DFT results

| crystal | space group | case | functional | formation energy [eV] |
|---|---|---|---|---|
| Fe6PtNi5 | Cmmm | neutral point defect V_Fe (next to 4 Fe, 6 Ni and 2 Pt), 36-atom cell, μi = μi(pure element) | MACE-MPA-0 (machine-learned potential) | 1.45 |